First-principles data

* V-Mn-Ni compound VMn3Ni12 (P4/mmm): r2SCAN mean V Bader volume 9.0 Å3, mean Mn Bader volume 10.1 Å3, mean Ni Bader volume 11.5 Å3
* Nb3MnIr4 (Pmma): r2SCAN DOS at E_F with SOC 0.66 per eV per atom, E_coh (SOC) 6.52 eV per atom
* MnCoB (Pmma): r2SCAN DOS at E_F 0.34 per eV per atom
* Ca2Pt2Al (C2/c): r2SCAN magnitude of C_Q(Al) 8.18 MHz, highest-frequency Al NQR line 2.35 MHz
* LiSiBO4 (I-4): r2SCAN u_rms,∥c(O, 298 K) 0.078 Å, u_rms of O perpendicular to c at 298 K 0.071 Å
* chalcopyrite As2MgSi (I-42d), (110) surface: r2SCAN+rVV10 γ_surf 0.8 J/m²
* CaRhSn2 (Cmcm): r2SCAN E_form -0.7 eV per atom
* Rb2S4SeThZn2 (Cmc2_1): r2SCAN elastic shear modulus 15 GPa, Young's modulus 37 GPa
* Pd-Au-Bi compound Pd2Au3Bi2 (P-1): r2SCAN Im ε_inter at ħω = 3 eV 13, Im ε_inter at ħω = 5 eV 6.6
* Sc-Zr compound Sc5Zr2 (C2/c): r2SCAN electron occupation of the 3d subshell per scandium atom 1.8, DOS-weighted average of E − E_F over occupied Sc 3d states -0.90 eV, electron occupation of the 4d subshell per zirconium atom 3.3, DOS-weighted average of E − E_F over occupied Zr 4d states -1.01 eV
* gadolinium hafnium oxide (Gd2HfO5) (C2/c): r2SCAN m_e* along b 1.7 m₀, m_e* (⊥ ab) 2.2 m₀, m_e* along a 2.4 m₀
* Mg-Zr-Ir-Co compound MgZrIrCo (F-43m), +3% biaxial strain in the (110) plane: r2SCAN lowest zone-center optical phonon frequency (negative if imaginary) 155.3 cm⁻¹